{"formula": "monoclinic Ni(BF4)F2", "sg": "C2/m, #12", "xc": "r2SCAN+rVV10", "remark": "the magnetic order is undecided", "total spin moment [μB/formula unit]": 1.00}
{"formula": "orthorhombic TiRu2", "sg": "Cmcm, #63", "xc": "r2SCAN", "net magnetic moment per f.u. [μB]": 0.00}
{"formula": "monoclinic Cs2NiSbP", "sg": "P21/m, #11", "xc": "r2SCAN", "net magnetic moment per f.u. [μB]": 0.00}
{"formula": "orthorhombic TaAlGe", "sg": "Fdd2, #43", "xc": "r2SCAN", "total magnetic moment [μB per formula unit]": 0.00}